Ti₄CSb₂ [I4/mmm]
functional: HSE06 hybrid DFT
calculated band gap: 0.00 eV

Mg₄ZnSn₃ [P4/mmm]
functional: HISS
density of states within about 0.2 eV of the Fermi energy: 0.323 states/eV per atom

Zr₃Ti gate on amorphous Al₂O₃
functional: r2SCAN with HSE06 band edges
remark: a learned potential made the glass; doubtful
Schottky barrier height for holes: 4.676 eV

VCr₂Mn [Immm]
functional: r2SCAN meta-GGA
modulus of the chromium nuclear quadrupole coupling e²Qq/h: 0.528 MHz
Cr NQR frequency ν_NQR (highest line): 0.265 MHz
electric field gradient V_zz at Mn: -2.02 ×10²¹ V/m²
asymmetry parameter of the electric field gradient at Mn: 0.88
modulus of the manganese nuclear quadrupole coupling e²Qq/h: 16.1 MHz
Mn NQR frequency ν_NQR (highest line): 4.34 MHz

C-type erbium pyrosilicate
functional: r2SCAN meta-GGA
high-frequency dielectric constant ε_∞: 3.05
lattice contribution to the permittivity ε_latt: 5.40
index of refraction (n): 1.75
birefringence δ: 0.060
electronic zero-frequency reflectivity R(0): 0.074
electronic polarizability: 13.6 Å³ per formula unit

Ag₃In₂GaSe₆ [C2]
functional: r2SCAN+rVV10
hull distance: 2 meV per atom
cohesive energy (E_coh): 3.34 eV/atom
ρ: 5.72 g/cm^3

C₄H₆ClLiO₆ [P1̄]
functional: GW (G0W0@r2SCAN)
calculated band gap: 9.44 eV

Zn₆S₂SeTe₃ [P3m1]
functional: HSE06 hybrid DFT
calculated direct band gap: 1.282 eV

melt-quenched amorphous 84ZrO₂-16TiO₂ (mol%)
functional: r2SCAN+rVV10
remark: a learned potential made the glass
mass density: 5.261 g/cm^3
elastic modulus: 132.136 GPa
average cation coordination number: 6.425
average bond length d_avg: 2.106 Å
energy of formation: -3.602 eV/atom

manganese hexafluorosilicate [P2₁/c]
functional: r2SCAN+U
elastic constant C46: -5.5 GPa

Sr₂ScPd₄Sn₃ [P4̄m2]
functional: r2SCAN meta-GGA
elastic constant C11: 114 GPa
elastic constant C12: 50.1 GPa
elastic constant C13: 71.7 GPa
elastic constant C33: 115 GPa
elastic constant C44: 19.0 GPa
elastic constant C66: 25.5 GPa

FeZn6 [Fm-3m], spins ferromagnetic
functional: MS-B86bl
remark: doubtful: it includes the strain energy of another functional's geometry
formation energy: 0.02 eV/atom